GeY$_4$ in P2$_1$/c / r²SCAN / atomic volume: 29.7 Å^3/atom
MgInGaTe4 in I-4 / r²SCAN / shear modulus G: 15 GPa / Young's modulus of elasticity: 39 GPa
Zr2FeGe2 in P4/mbm / r²SCAN / L* value: 73 / a*: 1 / b* coordinate in CIELAB colour space: 4 / CIELAB chroma: 4
Ge2VBr6 in C2/m / r²SCAN+U+rVV10 / E above hull: 17 meV atom⁻¹ / crystallographic density D$_x$: 4.42 g/cm^3
AlCu$_3$LaO$_{12}$Tc$_3$ in R$\bar{3}$ / r²SCAN+U / B$_0$: 226 GPa
PtSiYb in Pnma / r²SCAN / mean Bader charge on ytterbium atoms: 1.48 e / mean Bader charge on platinum atoms: -1.67 e / mean Bader charge on silicon atoms: 0.19 e
Ti2GeWN6 in Pc / r²SCAN / crystallographic density D$_x$: 5.90 g/cm^3 / E$_{coh}$ per atom: 5.95 eV/atom / density of states at the Fermi energy: 0.13 per eV per atom
Cl$_8$Pb$_2$U in C2/m / r²SCAN+rVV10 shifted to the HSE06 gap / E$_{onset}$ (direct absorption, α = 1/μm): 3.41 eV / E$_{onset}$ (direct absorption, α = 10/μm): 5.25 eV / direct absorption coefficient at 589 nm: 0.00 per μm / photovoltaic efficiency limit of a 0.5 μm film from direct optical transitions: 0.7 %
C$_2$F$_5$LaN$_4$Sr$_3$ in Cm, fluorine diffusing interstitially, ion charge: -1, path: the easiest / r²SCAN on a learned potential's paths / migration energy barrier: 0.42 eV
EuFe4Cm3O12 in Pm / r²SCAN+U / formation enthalpy: -2.67 eV/atom
IrNi$_3$ in Pnma / r²SCAN / C$_{11}$: 431 GPa / C$_{12}$: 146 GPa / C$_{13}$: 175 GPa / C$_{22}$: 442 GPa / C$_{23}$: 131 GPa / C$_{33}$: 423 GPa
a-Si$_{33.33}$O$_{66.67}$, palladium substitutional on silicon, mean of the individual site values / r²SCAN (remark: the same calculation in HSE06 failed its lab check; a learned potential made the glass) / ε(+1/0) − E$_v$: 0.31 eV / acceptor ionization energy (0/−1): 2.24 eV / ε(−1/−2) − E$_v$: 4.40 eV